{"formula": "Sr2ZnSi2O7", "sg": "P-421m", "xc": "r²SCAN shifted to the HSE06 gap", "onset of direct absorption at 1 per μm [eV]": 6.41, "calculated onset above band gap [eV]": 0.60, "onset of direct absorption at 10 per μm [eV]": 7.40, "direct absorption at 589 nm [per μm]": 0.00, "efficiency of an ideal solar cell 0.5 μm thick by direct absorption [%]": 0.0}
{"formula": "gamma-orthorhombic boron", "case": "Al_B center, Wyckoff site 4g, x = 0.33, y = 0.98, z = 0, growth conditions minimizing the defect's E_form", "xc": "r²SCAN with HSE06 band edges", "formation energy with Fermi level at valence band top (charge +2) [eV]": 0.67, "formation energy with Fermi level at valence band top (charge +1) [eV]": 1.26, "formation energy with Fermi level at valence band top (charge 0) [eV]": 2.19}
{"formula": "B4 Ca2 Rh5", "sg": "Fmmm", "xc": "r2SCAN", "remark": "metallic, and in good metals electrons carry most of the heat", "electronic thermal conductivity by Wiedemann Franz at 300 K [W/(m K)]": 17, "bulk over shear modulus": 1.94, "longitudinal sound speed [km/s]": 6.39, "transverse sound speed [km/s]": 3.54, "mean sound speed [km/s]": 3.94, "Debye temperature [K]": 491, "minimum lattice thermal conductivity [W/(m K)]": 1.3}
{"formula": "Cr1 Mn1 Ti1 W1", "sg": "F-43m", "xc": "r2SCAN", "nearest neighbours (Ti–Cr) [Å]": 2.59, "nearest neighbours (Ti–Mn) [Å]": 2.59, "nearest neighbours (W–Cr) [Å]": 2.59}
{"formula": "As2 Ba1 Ti2", "sg": "I4/mmm", "xc": "r2SCAN", "field gradient Vzz (Ba) [×10²¹ V/m²]": -9.87, "field gradient's asymmetry (Ba)": 0.01, "quadrupole coupling size (Ba) [MHz]": 56.3, "highest NQR line (Ba) [MHz]": 28.2, "field gradient Vzz (Ti) [×10²¹ V/m²]": 4.49, "field gradient's asymmetry (Ti)": 0.03}
{"formula": "K2 Mg1 Si1 Te4", "sg": "I-42m", "xc": "r2SCAN", "electronic permittivity by r2SCAN": 5.66}
{"formula": "Ga1 Ir1 Ni1 Pt1", "sg": "P4/nmm", "xc": "PBEsol", "density of states within about 0.2 eV of the Fermi level [states/eV per atom]": 1.017, "spin polarisation near the Fermi level [%]": -26.24, "largest spin moment on one atom [μB]": 0.573}
{"formula": "Be2ZnCd5S8", "sg": "C2", "xc": "HSE06", "density [g/cm³]": 4.371, "mean distance to the nearest neighbour [Å]": 2.268, "lattice constant a [Å]": 7.912, "lattice constant b [Å]": 10.94, "lattice constant c [Å]": 7.916, "β of the conventional cell [°]": 90.01}